compound & symmetry & theory & result \\
\hline
SrPd$_4$SnAs$_2$ & No. 123 & r²SCAN & unit cell volume (8 atoms) 156.8 Å³ \\
InAlSnO$_4$ & No. 12 & r2SCAN+rVV10 & unit cell volume 1954 Å³; number of atoms in the cell 140 \\
Ti$_3$TaC & No. 221 & MACE-MPA-0 (machine-learned potential) & unit cell volume (5 atoms) 73.63 Å³ \\
ScPt$_2$Ga & No. 194 & GGA-PBEsol & unit cell volume (8 atoms) 134.2 Å³ \\